Computed values

Formula, Space group, System, Functional, Remark, Surface energy per unit area [J m⁻²]
(001) ZnCd2MgTe4 surface, I-4, -, r2SCAN, -, 0.45
(100) PdCoCaGe2 surface, I-4m2, 6.1 Å thick film, r2SCAN, doubtful: it includes the strain energy of another functional's geometry, 1.31
(01-12) Ni9Mg2La surface, R-3m, -, r2SCAN, -, 1.82
CdHgZnTe3, P3m1, "(11-20) surface, 9.0 Å film", LDA, doubtful: it includes the strain energy of another functional's geometry, 0.29
(111) PbRb2O3 surface, Cmc2_1, -, r2SCAN, -, 0.49
(100) HgAgPd2 surface, I4/mmm, -, r2SCAN, -, 1.16
(010) lanthanum disilicate surface, C2/m, "top layer La, then 2 O", r2SCAN, -, 1.05
(110) Rh4KAs12 surface, Im-3, -, r²SCAN+rVV10, -, 1.22
(111) stannite ZnCu2GeTe4 surface, -, -, r²SCAN+rVV10, -, 0.55
(001) Bi2ZnK4 surface, C222_1, -, r²SCAN+rVV10, may be polar, 0.37
(001) AlAu surface, P4/nmm, 10.5 Å thick film, r2SCAN, -, 0.92
(30-31) Ni5Ca surface, P6/mmm, spin polarization neglected, r2SCAN, -, 1.92
(210) GaCo5Sc2B2 surface, P4/mbm, spin polarization neglected, PBEsol, -, 2.74
(211) Ag3Ge5P6 surface, I-43m, -, r2SCAN, may be polar, 0.89
mcbirneyite (copper(II) orthovanadate), -, "(010) surface, top layer half a layer of Cu, then O", r2SCAN, -, 0.79
(012) dihafnium silicide surface, Pnma, -, r2SCAN, -, 2.08
(11-3) Zr3Sc2Ge4 surface, P2_1/c, -, r2SCAN, -, 1.59
(010) wurtzite-derived Mg2SbN3 surface, -, -, r2SCAN, -, 1.53
(100) Bi3Sc4 surface, I-43d, -, r2SCAN, -, 0.82
(010) BeCsBr3 surface, Cmc2_1, 21.4 Å thick film, r2SCAN, -, 0.09
(100) Sn3InAuCs4 surface, P1, -, r2SCAN, may be polar, 0.18
(001) barium phosphide surface, I-42d, "top layer 2 Ba, then 2 P", r²SCAN+rVV10, -, 0.61
Ti4AlSiN2, P-6m2, "(11-20) surface, 5.9 Å film", HSE06, doubtful: it includes the strain energy of another functional's geometry, 2.27
(11-1) TaS4 surface, C2/c, "top layer 3 S, then S", r²SCAN+rVV10, -, 0.16
(0001) Ni4Co3H3 surface, R-3m, -, r2SCAN, -, 1.23
(130) LuLaSe3 surface, Cmcm, -, r²SCAN+rVV10, -, 0.72
rock-salt SrS, Fm-3m, "(001) surface, 12.0 Å film", r2SCAN, -, 0.46
(110) Al12Sr8AsO24I surface, P-43m, -, r2SCAN, may be polar, 1.17
(010) CdCa2Sb2 surface, Pnma, 4.6 Å thick film, SevenNet-0 (machine-learned potential), -, 0.56
Lu2In, P63/mmc, "(10-10) surface, ending in LuIn over 2 Lu", r2SCAN, -, 1.18
(10-13) Mo4Hf3S14 surface, P312, -, r²SCAN+rVV10, may be polar, 1.02
(010) PdCs2Te2 surface, Immm, 16.4 Å thick film, r²SCAN+SOC, doubtful: it includes the strain energy of another functional's geometry, 0.34